{"compound": "BaMgGe", "space_group": "F4̄3m", "method": "DFT (LDA)", "volume of the unit cell (Z = 4) [Å³]": 366.3, "volume per atom [Å³]": 30.53}
{"compound": "Ba₂FeSbO₆", "space_group": "Fm3̄m", "method": "r2SCAN+U", "cell volume (40 atoms) [Å³]": 533.6, "volume per atom [Å³]": 13.34}
{"compound": "YNiGe₂", "space_group": "R3̄m", "method": "OFR2", "conventional cell volume (hexagonal axes) [Å³]": 208.4, "number of formula units Z": 3}
{"compound": "Mn₄SnSe₂", "space_group": "I4/mmm", "method": "DFT-r2SCAN", "cell volume [Å³]": 323.8, "number of formula units Z": 2}
{"compound": "Cs₂GeS₃", "space_group": "C2/m", "method": "r2SCAN+rVV10", "volume of the unit cell [Å³]": 800.9, "number of atoms in the cell": 24}
{"compound": "Hf₂NbVO₈F₂", "space_group": "Cm", "method": "DFT-HSE06", "unit-cell volume (28 atoms) [Å³]": 473.8}
{"compound": "CaCl2-type CaBr2", "space_group": "Pnnm", "method": "SevenNet-0+D3(BJ) (machine-learned potential)", "cell volume V [Å³]": 194.9, "number of formula units Z": 2, "volume per atom [Å³]": 32.48}
{"compound": "TiNb₂CoCu₆", "space_group": "P4mm", "method": "PET-OMat-S (machine-learned potential)", "volume of the unit cell [Å³]": 135.3, "number of formula units Z": 1}
{"compound": "Mg3Zr9C2N10", "space_group": "P-3m1", "method": "DFT-PBEsol", "volume of the conventional unit cell [Å³]": 279.8, "number of formula units Z": 1}
{"compound": "Ba2SrO3", "space_group": "Cmcm", "method": "DFT-HSE06", "volume of the conventional unit cell [Å³]": 461.7, "number of atoms in the cell": 24}
{"compound": "Th₂Al₅Pt", "space_group": "Amm2", "method": "DFT-PBEsol", "unit cell volume (16 atoms) [Å³]": 326.1, "volume per atom [Å³]": 20.38}
{"compound": "MnPtAgGa", "space_group": "F4̄3m", "method": "DFT (LDA)", "unit-cell volume [Å³]": 230.0, "number of atoms in the cell": 16}